Computed values

formula & symmetry & system & method & Sommerfeld coefficient [mJ/(mol K²)] \\
\hline
Cr4BC & I422 & - & PBEsol+DMFT & 15.030 \\
Ni8Sn2Sb & Immm, no. 71 & (001) surface plane, 5.5 Å thick film & PBEsol+DMFT & 45.92 \\